Computed values

* manganese iron silicide (MnFe14Si) (Cmmm), carbon in an interstitial position (C_i): DFT-r2SCAN C–host binding energy for a single guest atom -0.47 eV, effective volume of one added carbon atom 6.9 Å3, Δμ_tot of the cell upon incorporation of a single C atom -0.72 μB